| compound | symmetry | case | theory | remark | minimum stable charge [e] |
|---|---|---|---|---|---|
| InGaZnO4 | P2/m | Ga-on-Zn antisite adjacent to a missing Zn atom, chemically ordered alloy | HSE06 | shallow levels aren't counted | -1 |